First-principles data

HSE06 gives Bi₂Br₉Cs₃ perovskite an electronic permittivity of 3.83, a refractive index of 1.96, a birefringence of 0.002, a reflectance below the gap of 0.105 and an electronic polarisability of 61.3 Å³ per formula unit.
r2SCAN and r2SCAN+rVV10 predicts that Cl₆Rb₃Tl [P2₁/c, #14] has an electronic permittivity of 2.85, an ionic permittivity of 4.12, a refractive index of 1.69, a birefringence of 0.019, a reflectance below the gap of 0.066 and an electronic polarisability of 27.9 Å³ per formula unit.
HSE06 gives TiO2(B) [C2/m] an electronic permittivity of 4.98, a refractive index of 2.23, a birefringence of 0.070, a reflectance below the gap of 0.145 and an electronic polarisability of 4.86 Å³ per formula unit. When TiO2 (phase not stated) is measured, the refractive index is 2.6 (at 1060 nm, 298 K). When TiO2 (rutile, P42/mnm) is measured, the electronic permittivity is 7.37 (weighted mean over directions) and the size of the birefringence is 0.287 (visible).
HSE06 predicts that beta-Al₂O₅Ti has an electronic permittivity of 3.61, a refractive index of 1.90, a birefringence of 0.092, a reflectance below the gap of 0.096 and an electronic polarisability of 9.02 Å³ per formula unit. Experiment gives it a refractive index of 2.06 (at 589 nm, greatest principal value).
HSE06 gives Ni(BrO₄)₂·6H₂O [P-3, #147] an electronic permittivity of 2.54, a refractive index of 1.59, a birefringence of 0.002, a reflectance below the gap of 0.053 and an electronic polarisability of 21.1 Å³ per formula unit.
HSE06 predicts that I₂O₆Zn [P2₁, #4] has an electronic permittivity of 3.63, a refractive index of 1.90, a birefringence of 0.151, a reflectance below the gap of 0.097 and an electronic polarisability of 14.9 Å³ per formula unit.
HSE06 gives RhTeY [F-43m, #216] an electronic permittivity of 13.1, a refractive index of 3.62, a birefringence of 0.000, a reflectance below the gap of 0.321 and an electronic polarisability of 13.1 Å³ per formula unit.
r²SCAN predicts that Al₂Ca₃O₁₂Si₃ [Ia-3d, #230] has an electronic permittivity of 3.05, an ionic permittivity of 5.58, a refractive index of 1.75, a birefringence of 0.000, a reflectance below the gap of 0.074 and an electronic polarisability of 20.2 Å³ per formula unit. Measurements on it find a refractive index of 1.73 (grossularite garnet, single crystal, gemstone).
HSE06 predicts that double perovskite La₂LiO₆Ta has an electronic permittivity of 4.16, a refractive index of 2.04, a birefringence of 0.040, a reflectance below the gap of 0.117 and an electronic polarisability of 15.8 Å³ per formula unit.
HSE06 predicts that AsCdPSi [I2₁2₁2₁, #24] has an electronic permittivity of 9.73, a refractive index of 3.12, a birefringence of 0.037, a reflectance below the gap of 0.265 and an electronic polarisability of 16.0 Å³ per formula unit.
r²SCAN gives BaCu₂GeS₄ [P3₁21, #152] an electronic permittivity of 7.04, an ionic permittivity of 3.34, a refractive index of 2.65, a birefringence of 0.005, a reflectance below the gap of 0.205 and an electronic polarisability of 27.6 Å³ per formula unit.
HSE06 predicts that AgF₆GaZn [P-31c, #163] has an electronic permittivity of 2.22, a refractive index of 1.49, a birefringence of 0.028, a reflectance below the gap of 0.039 and an electronic polarisability of 8.45 Å³ per formula unit.
HSE06 gives P₂S₈Zn₃ [P-4n2, #118] an electronic permittivity of 4.94, a refractive index of 2.22, a birefringence of 0.029, a reflectance below the gap of 0.144 and an electronic polarisability of 37.8 Å³ per formula unit.
r2SCAN+U and HSE06 predicts that CrF₆Zr [I4/mmm, #139] (remark: has imaginary modes) has an electronic permittivity of 2.05, an ionic permittivity of 3.72, a refractive index of 1.43, a birefringence of 0.003, a reflectance below the gap of 0.031 and an electronic polarisability of 8.63 Å³ per formula unit.
HSE06 gives S₄SeTe₂Y₄ [C2/m, #12] an electronic permittivity of 6.63, a refractive index of 2.57, a birefringence of 0.130, a reflectance below the gap of 0.194 and an electronic polarisability of 45.4 Å³ per formula unit.
HSE06 gives OZn [P6₃mc, #186] an electronic permittivity of 3.76, a refractive index of 1.94, a birefringence of 0.008, a reflectance below the gap of 0.102 and an electronic polarisability of 2.70 Å³ per formula unit. Experimentally, OZn (hexagonal, P63mc) has a size of the birefringence of 0.016 (at 589 nm). Experimentally, OZn (wurtzite, P63mc) has an electronic permittivity of 3.7 (298 K). Experimentally, OZn (zincite, P63mc) has a refractive index of 2.
r²SCAN gives Ba₃O₆RhSc [R-3c, #167] an electronic permittivity of 4.85, an ionic permittivity of 10.2, a refractive index of 2.20, a birefringence of 0.188, a reflectance below the gap of 0.141 and an electronic polarisability of 22.7 Å³ per formula unit.
revPBE predicts that CdTe has an electronic permittivity of 8.86. In the lab, CdTe (F-43m) shows an electronic permittivity of 7.19 (sphalerite).
HSE06 predicts that GeSe₆Si₂ [C2/c, #15] has an electronic permittivity of 6.39, a refractive index of 2.53, a birefringence of 0.170, a reflectance below the gap of 0.188 and an electronic polarisability of 35.9 Å³ per formula unit.
HSE06 predicts that CrN₂Zn [Pna2₁, #33] has an electronic permittivity of 10.9, a refractive index of 3.31, a birefringence of 0.458, a reflectance below the gap of 0.287 and an electronic polarisability of 8.25 Å³ per formula unit.
HSE06 predicts that S₅SnSr₂Zn [Cmc2₁, #36] has an electronic permittivity of 5.62, a refractive index of 2.37, a birefringence of 0.111, a reflectance below the gap of 0.165 and an electronic polarisability of 30.4 Å³ per formula unit.
r2SCAN+U and HSE06 gives C₂O₆V [P2₁/c, #14] an electronic permittivity of 3.93, an ionic permittivity of 10.7, a refractive index of 1.98, a birefringence of 0.390, a reflectance below the gap of 0.109 and an electronic polarisability of 11.6 Å³ per formula unit.
r2SCAN and PBEsol+U predicts that MnS₁₄Si₂Y₆ [P3, #143] has an electronic permittivity of 7.50, an ionic permittivity of 9.87, a refractive index of 2.74, a birefringence of 0.006, a reflectance below the gap of 0.216 and an electronic polarisability of 78.1 Å³ per formula unit.
r2SCAN+U and HSE06 predicts that AgCrMo₂O₈ [P-3m1, #164] (remark: has imaginary modes) has an electronic permittivity of 3.85, a refractive index of 1.96, a birefringence of 0.145, a reflectance below the gap of 0.106, an electronic polarisability of 20.4 Å³ per formula unit and a highest polar longitudinal frequency of 976 cm-1.